DFT results

MgSbF5 (P2_1/c, #14), at 300 K by r²SCAN => cubic anharmonic force as a percentage of the harmonic force at classical thermal displacements 19, 100 × τ_4ph⁻¹/τ_total⁻¹ for heat-carrying modes 15, Wigner coherence term as a percentage of total κ_L 36
CrCaP2O7 (P-1, #2), at 300 K by r2SCAN+U => cubic anharmonic force as a percentage of the harmonic force at classical thermal displacements 14, 100 × τ_4ph⁻¹/τ_total⁻¹ for heat-carrying modes 23, Wigner coherence term as a percentage of total κ_L 23
Li4Be3P3O12Cl sodalite, at 600 K by r²SCAN => cubic anharmonic force as a percentage of the harmonic force at classical thermal displacements 20, 100 × τ_4ph⁻¹/τ_total⁻¹ for heat-carrying modes 11, Wigner coherence term as a percentage of total κ_L 13
orthorhombic CrLaO3, at 600 K by r2SCAN+U => cubic anharmonic force as a percentage of the harmonic force at classical thermal displacements 19, 100 × τ_4ph⁻¹/τ_total⁻¹ for heat-carrying modes 11, Wigner coherence term as a percentage of total κ_L 18
popovite (Cu5O10As2), at 300 K by r²SCAN => cubic anharmonic force as a percentage of the harmonic force at classical thermal displacements 18, 100 × τ_4ph⁻¹/τ_total⁻¹ for heat-carrying modes 27, Wigner coherence term as a percentage of total κ_L 21
Cu2Ge2AsP3 (C2, #5), at 300 K by r²SCAN => cubic anharmonic force as a percentage of the harmonic force at classical thermal displacements 20, 100 × τ_4ph⁻¹/τ_total⁻¹ for heat-carrying modes 9, Wigner coherence term as a percentage of total κ_L 1
AgIn5Se4S4 (P-42m), at 300 K by r2SCAN+rVV10 => cubic anharmonic force as a percentage of the harmonic force at classical thermal displacements 20, 100 × τ_4ph⁻¹/τ_total⁻¹ for heat-carrying modes 25, Wigner coherence term as a percentage of total κ_L 7
BaLiBO3 (P2_1/c, #14), at 300 K by r²SCAN => cubic anharmonic force as a percentage of the harmonic force at classical thermal displacements 16